DFT results

compound; symmetry; system; method; remark; result
rhombohedral SnPb2Mg2S5; R3m, rhombohedral; -; HSE; -; computed minimum vertical band gap 1.227 eV
TiSn3Sb5; C2/m; -; r2SCAN+rVV10; the magnetic order is undecided; "largest local moment 0.48 Bohr magnetons; magnetisation μ0M 0.00 T; absolute spin polarisation at the Fermi level 0.00 %; lowest energy among non-FM spin configurations, referenced to FM -8 meV per magnetic atom"
rhombohedral Hf4BiEu3O14; R-3m, rhombohedral; -; r²SCAN; -; formation enthalpy -3.32 eV/atom
trigonal Ti2N2S; P-3m1, trigonal; -; HSE; -; bulk modulus B 188 GPa
In0.4375Ga0.5625As0.3125Sb0.6875/Hg0.25Zn0.75Te on GaSb(110); -; -; HSE06 + spin-orbit coupling; -; "VBO (In0.4375Ga0.5625As0.3125Sb0.6875 relative to Hg0.25Zn0.75Te) 0.425 eV; computed band gap Eg of In0.4375Ga0.5625As0.3125Sb0.6875 0.273 eV; computed band gap Eg of Hg0.25Zn0.75Te 1.288 eV"
La8As4PS3; R-3m; -; r2SCAN+rVV10; -; "Re(ε) at 633 nm 7.9; optical dielectric constant (imaginary part, 633 nm) 3.1"
cubic Mo2VTi; F-43m, cubic; -; r²SCAN; -; "Ti 3d projected DOS at the Fermi level (states/eV per Ti atom) 0.92; V 3d projected DOS at the Fermi level (states/eV per V atom) 1.01; Mo 4d projected DOS at the Fermi level (states/eV per Mo atom) 0.51"
Ag2CdSiTe2Se2; C2; -; HSE06+D3; -; magnetic moment 0.00 μB/atom
rhombohedral ordered Sc0.2In0.4Al0.4N; R3m, rhombohedral; ordering with R3m symmetry, 10% of pairs unlike; HSE; -; computed energy gap 1.43 eV
CuZn(110) on NbC(001) (rock salt structure); -; -; r2SCAN+rVV10; -; "interfacial cleavage energy 1.92 J m-2; W_adh (upper limit 2 × metal surface energy) 1.92 J m-2; contact angle 79.2 degrees; interfacial separation 2.26 Å"
monoclinic W3O13P2; P2_1/m, monoclinic; -; r2SCAN+U; -; formation enthalpy -2.30 eV/atom
Fe2PtAl3; P4/mmm; +1% uniaxial strain along [100]; PBEsol+DMFT; -; "largest local d moment surviving at long times in the paramagnet 0.341 Bohr magnetons; largest equal-time local magnetic moment of any d shell 1.638 Bohr magnetons; effective mass enhancement 1.448"